r²SCAN gives tetragonal Sr₂IrZn₇ intermetallic [P4̄m2] a L* of 85, an a* coordinate in CIELAB color space of 0.00, a CIELAB b* of 8 and a C* (CIELAB color) of 8.